DFT results

DFT (r2SCAN) gives the (10-10) surface of Ru2B3 (P63/mmc) (remark: on (10−10), O next to B, H to Ru) an energy of H2O's fragments side by side in r2SCAN of -1.26 eV.